According to r²SCAN, Rb2NaLiBr4 [P4mm] has a unit cell volume of 270.5 Å³ and a number of atoms in the cell of 8.
According to r²SCAN, Sc4Co2Pd [R-3m] has a unit cell volume (hexagonal axes) of 373.8 Å³ and a number of atoms in the cell of 21.
At the r²SCAN level, Al4Pu4O11 [Pm] shows a unit cell volume (Z = 1) of 210.1 Å³.
At the PBEsol level, Ag5Cu3 [I4mm] shows a unit-cell volume of 235.4 Å³ and a number of atoms in the cell of 16.
According to HSE06, barium carbonate [I41] has a volume of the conventional unit cell of 304.8 Å³ and a number of atoms in the cell of 20.
At the PBEsol level, La2Ni2In [P4/mbm] shows a volume of the conventional unit cell (10 atoms) of 215.4 Å³.
At the r²SCAN level, Rb2NaAl2(PO4)3 [P21/c] shows a unit-cell volume of 1127 Å³, a number of formula units Z of 4 and a volume per atom of 14.09 Å³.
According to r²SCAN, CaHgCl2 [R-3m] has a conventional cell volume (hexagonal axes) of 395.0 Å³ and a number of formula units Z of 3.
At the rVV10 level, InGa5Se2S4 [Cm] shows a cell volume (Z = 2) of 585.1 Å³.
According to MACE-MPA-0 (machine-learned potential), AgPbSn [Fmmm] has a unit cell volume of 615.1 Å³ and a number of formula units Z of 8.
According to PBE, molybdenum has a volume of the unit cell of 31.58 Å³, a number of atoms in the cell of 2 and a volume per atom of 15.79 Å³.
According to r²SCAN, MgBeZn2S4 [R3m] has a volume of the unit cell (hexagonal axes, 24 atoms) of 456.5 Å³.
According to r²SCAN, CaNiCu2 [R3m] has a unit-cell volume (hexagonal axes, 12 atoms) of 209.1 Å³.
According to MACE-MPA-0 (machine-learned potential), Mg2CdZnCu2O6 [Cm] has a volume of the unit cell of 308.0 Å³, a number of atoms in the cell of 24 and a volume per atom of 12.83 Å³.
According to SevenNet-0 (machine-learned potential), chalcopyrite LISe has a unit cell volume of 433.8 Å³ and a number of atoms in the cell of 16.
According to PBE+D4, aluminum orthophosphate tridymite [P63mc] has a conventional cell volume of 214.8 Å³, a number of formula units Z of 2 and a volume per atom of 17.90 Å³.
According to PET-OMat-S (machine-learned potential), TiPd2In [Fm-3m] has a volume of the conventional unit cell (Z = 4) of 269.1 Å³ and a volume per atom of 16.82 Å³.
According to r²SCAN, Ag7Sn [P-6m2] has a unit cell volume (Z = 1) of 143.9 Å³ and a volume per atom of 17.99 Å³.
According to PBE+U, Cs3NiF5 [P4/mbm] has a unit cell volume (18 atoms) of 427.0 Å³.
According to r²SCAN, Ga4As3Sb [I-42m] has a conventional cell volume (16 atoms) of 386.9 Å³.
According to r2SCAN+U, Ca4Ni3V(P2O7)4 [P1] has a volume of the unit cell (44 atoms) of 502.0 Å³ and a volume per atom of 11.41 Å³.
According to LAK, rock-salt InAs [Fm-3m] has a volume of the conventional unit cell of 193.8 Å³ and a number of atoms in the cell of 8.
According to PBEsol, Na2Pt3O4 [Immm] has a unit cell volume of 226.4 Å³, a number of formula units Z of 2 and a volume per atom of 12.58 Å³.
According to r²SCAN, CeNi3Te6 [R-3] has a unit cell volume (hexagonal axes, Z = 3) of 826.8 Å³.